First-principles data

r²SCAN+D4 gives MoSi₂N₄ (P6₃/mmc) a unit cell volume (Z = 2) of 142.4 Å³ and a volume per atom of 10.17 Å³.
r²SCAN+rVV10 gives parkerite-type Rh₃Bi₂S₂ a unit cell volume of 551.3 Å³ and a number of atoms in the cell of 28.
DFT (PBEsol) predicts that Ga2Al2AsSb3 (Fmm2) has a unit cell volume of 874.4 Å³ and a number of formula units Z of 4.
HSE06+D3 predicts that CO2 (Pbcn) has a unit cell volume of 186.1 Å³ and a number of atoms in the cell of 12.
DFT-LDA predicts that RuIrO₄ (Cmmm) has a unit cell volume (12 atoms) of 122.2 Å³.
DFT (r2SCAN) gives CuAl₂SbSe₂ (I4̄m2) a unit cell volume of 289.7 Å³ and a number of formula units Z of 2.
hybrid DFT (HSE06) gives Ba₃GaO (Pm3̄m) a unit cell volume of 161.0 Å³, a number of formula units Z of 1 and a volume per atom of 32.19 Å³.
r²SCAN+U predicts that Mn4CrO8 (C2/m) has a unit cell volume (Z = 2) of 297.7 Å³.
rVV10 gives WMo₃O₁₂ (Pm) a unit cell volume of 206.3 Å³, a number of formula units Z of 1 and a volume per atom of 12.89 Å³.
DFT (PBEsol) predicts that MgIn₂S₂Te₂ (C2) has a unit cell volume of 416.7 Å³, a number of atoms in the cell of 14 and a volume per atom of 29.76 Å³.
r²SCAN+rVV10 predicts that rock salt ScP (Fm3̄m) has a unit cell volume of 149.3 Å³ and a number of atoms in the cell of 8.
DFT (r2SCAN) gives Sn₄Ge₂S₃Te₃ (P3m1) a unit cell volume of 325.9 Å³ and a number of atoms in the cell of 12.
DFT (r2SCAN) gives CaTa₃S₆ (P6₃/mcm) a unit cell volume (Z = 2) of 415.4 Å³ and a volume per atom of 20.77 Å³.
DFT (r2SCAN) gives CuAg₃Zn₂Sn₂S₈ (P1) a unit cell volume of 356.1 Å³ and a number of formula units Z of 1.
r²SCAN+rVV10 predicts that Sr₂MgH₆ (P3̄m1) has a unit cell volume of 107.3 Å³ and a number of formula units Z of 1.
hybrid DFT (HSE06) gives Ga₃BN₄ (Cm) a unit cell volume (16 atoms) of 158.2 Å³ and a volume per atom of 9.890 Å³.
mBEEF gives MgHfIrAl (F-43m) a unit cell volume of 254.4 Å³ and a number of formula units Z of 4.
r²SCAN+D3(BJ) predicts that ZrNbS₄ (P2/m) has a unit cell volume (6 atoms) of 125.0 Å³ and a volume per atom of 20.83 Å³.
r²SCAN+rVV10 predicts that Cs4Y3UTe8 (R-3m) has a unit cell volume (hexagonal axes) of 1897 Å³ and a number of atoms in the cell of 48.
DFT (r2SCAN) gives W₂Si₃ (C2/m) a unit cell volume of 308.5 Å³, a number of formula units Z of 4 and a volume per atom of 15.43 Å³.
DFT (r2SCAN) gives NaHg₂O₂Cl (P6₂22) a unit cell volume (18 atoms) of 356.6 Å³.
DFT (r2SCAN) predicts that AcTeBr (P21/c) has a unit cell volume of 490.2 Å³ and a number of atoms in the cell of 12.
PET-OMat-S (machine-learned potential) gives Zr₄Co₄BiSb₃ (P4̄3m) a unit cell volume of 230.1 Å³, a number of formula units Z of 1 and a volume per atom of 19.18 Å³.
DFT (r2SCAN) gives TaAu₃ (Pmmm) a unit cell volume of 69.84 Å³, a number of formula units Z of 1 and a volume per atom of 17.46 Å³.